First-principles data

Formula	Space group	System	Method	Remark	Result
SrGa2Ge2O8	P21/c	Sr vacancy (V_Sr)	r2SCAN with HSE06 band edges	further charges may be stable	emission width at 300 K (electron capture at charge -1) 0.70 eV
Hf2TiSe3Te3	P3m1	at 1 GPa	rVV10	-	lowest optical phonon at the zone centre (negative if imaginary) 21.10 cm⁻¹
Ta6Zn7	R-3m	-	DFT (r2SCAN)	-	vibrational free energy (50 K) 29 meV/atom; vibrational free energy (100 K) 26 meV/atom; vibrational free energy (200 K) 7 meV/atom; vibrational free energy (298 K) -23 meV/atom; vibrational free energy (600 K) -157 meV/atom; vibrational free energy (1000 K) -396 meV/atom
Ag4SF4	C2/m	-	DFT (r2SCAN)	-	absorption of a small sphere in water (400 to 700 nm) 27 μm²/μm³; absorption of a small sphere in water (700 to 1350 nm) 20 μm²/μm³
PdSnSe4	C2/m	-	r2SCAN with spin–orbit coupling	The undoped crystal's own electrons and holes change the coefficient by 10 μV/K or more up to 10¹⁹ per cm³ at 300 K, up to 10¹⁹ at 600 K and up to 10²⁰ at 900 K, and the second set's often at heavier doping and lower temperature too. Those values, of which some even have their sign reversed, hang on the gap, and on giving electrons and holes the same relaxation time. r2SCAN usually makes a gap too narrow. HSE06 gives these bands a gap of 0.32 eV	undoped Seebeck coefficient (third, 300 K) 100 μV/K; undoped Seebeck coefficient (third, 600 K) 38 μV/K; undoped Seebeck coefficient (third, 900 K) 9 μV/K
KNaCu2Se2	P-3m1	-	DFT (r2SCAN)	-	hole mass (in the ab plane) 0.33 m_e; hole mass (along c) 11 m_e
Ga3AlP4	P-43m	n-type carriers	r2SCAN with spin–orbit coupling	-	Seebeck coefficient at 900 K (doping 1e+18 per cm³) -683 μV/K; Seebeck coefficient at 900 K (doping 1e+19 per cm³) -485 μV/K; Seebeck coefficient at 900 K (doping 1e+20 per cm³) -292 μV/K; Seebeck coefficient at 900 K (doping 1e+21 per cm³) -133 μV/K
SrCaBiCmO6	P-1	-	DFT (r2SCAN)	-	formation energy -2.56 eV per atom
cementite-type tricobalt carbide(100) surface	-	Co termination above C	DFT (r2SCAN)	-	moment within spheres of topmost atoms (Co) 1.71 μB
AgZn4Pd2AuO8	Pmmm	-	hybrid DFT (HSE06)	-	theoretical band gap 1.95 eV
Nd2Cu2O5	Pbam	-	DFT (r2SCAN)	-	net moment without 4f moments 0.00 μB per formula unit
BaCaAu2Ge2	P-3m1	-	DFT (r2SCAN)	-	electrons per atom (filled shells, Ge 4p) 3.6; band centre from the Fermi level (filled shells, Ge 4p) -2.38 eV
Ca3In2P4(010) surface	Pnnm	Ca termination above P	DFT (r2SCAN)	-	tensile surface stress averaged over directions -0.1 N/m
Np2NCl3	C2/m	-	r2SCAN+U	-	formation energy -2.16 eV per atom
crystalline MoTaN2 on amorphous HfO2	-	-	r2SCAN with HSE06 band edges	a learned potential made the glass; doubtful	hole barrier 3.298 eV
TiTaBi2	P4mm	-	DFT (r2SCAN)	-	resistivity at 300 K of a square wire 8 nm wide in r2SCAN 21.5 μΩ cm
InSiS3	P-31m	-	HSE06+D3(BJ)	-	electron effective mass 0.21 electron masses
Ti3Fe2Ga(110) surface	P4/mmm	6.2 Å film	DFT (r2SCAN)	-	density of states within about 0.2 eV of the Fermi level 0.851 states/eV per atom
PbZnTeO6	P321	-	DFT (r2SCAN)	-	shear modulus 62 GPa; Young's modulus 165 GPa
Tm4(Te4O10)(SO4)4	P-1	-	DFT (r2SCAN)	-	mean Bader basin volume (Tm) 12.3 Å³; mean Bader basin volume (Te) 19.6 Å³; mean Bader basin volume (S) 3.3 Å³; mean Bader basin volume (O) 15.9 Å³
MgH2P2O6·4H2O	P-1	-	r2SCAN+rVV10	-	highest phonon frequency 3679 cm-1; highest longitudinal phonon frequency at gamma 3679 cm-1; mean phonon frequency 988 cm-1; Debye temperature of the mean phonon frequency 1894 K; widest phonon gap 1517 cm-1; zero point energy 183.7 meV/atom
largely disordered BeW on amorphous HfSiO4 with 2 O/nm² between them	-	-	DFT (r2SCAN)	a learned potential made the glass	work function of the parted electrode 4.616 eV; unrelaxed work of separation 1.960 J/m²
Hf2Mn3Ge4	Fmmm	-	DFT (r2SCAN)	-	elastic constant (C11) 289 GPa; elastic constant (C12) 57.4 GPa; elastic constant (C13) 54.4 GPa; elastic constant (C22) 272 GPa; elastic constant (C23) 72.8 GPa; elastic constant (C33) 338 GPa
Y8Ge3SbTe4	R-3m	-	r2SCAN+rVV10	metallic, and in good metals electrons carry most of the heat	bulk over shear modulus 1.51; longitudinal sound speed 4.65 km/s; transverse sound speed 2.75 km/s; mean sound speed 3.05 km/s; Debye temperature 299 K; minimum lattice thermal conductivity 0.61 W/(m K)
La2Ag3AuGa4	P-4m2	-	DFT (r2SCAN)	-	unscreened plasma energy of free electrons 4.94 eV; least unscreened plasma energy over polarisations 4.21 eV; lowest plasmon 11.85 eV; plasmonic quality −ε1/ε2 at 633 nm 0.62; sunlight absorbed by an opaque piece 37 %; daylight through a 10 nm film 34 %
interface between a-B0.7In0.3O1.5 and GaN	-	-	r2SCAN with hybrid band edges	a learned potential made the glass	hole barrier 2.043 eV
PbGeTe2	R-3m	-	r2SCAN+rVV10	-	volume 30.1 Å³ per atom
Co4Al2InGe	Pmmm	-	DFT (LDA)	-	density of states within about 0.4 eV of the Fermi level 0.686 states/eV per atom; spin polarisation near the Fermi level 4.11 %; largest spin moment on one atom 0.336 μB
KCrV2O7	P2/c	-	r2SCAN+U	-	nearest neighbours (V–O) 1.60 Å; nearest neighbours (Cr–O) 1.95 Å; nearest neighbours (K–O) 2.79 Å
2H-silver cobalt oxide	P63/mmc	-	DFT (r2SCAN)	-	mean linear thermal expansion at 300 K in the full quasi-harmonic approximation by r2SCAN 6.7 10⁻⁶/K; share of the positive part of the expansion at 300 K that modes with a negative Grüneisen parameter cancel, by r2SCAN 5 %; lowest thermal expansion in any direction at 300 K by r2SCAN 5.2 10⁻⁶/K; highest thermal expansion in any direction at 300 K by r2SCAN 7.2 10⁻⁶/K
C18H16FNO	P21	-	hybrid DFT (HSE06)	-	theoretical band gap 4.07 eV
Sc6SiC	P2/m	-	OFR2	doubtful: the average over energy may be far from the value at the Fermi level itself, and can even change the other way	density of states within about 0.2 eV of the Fermi level 1.221 states/eV per atom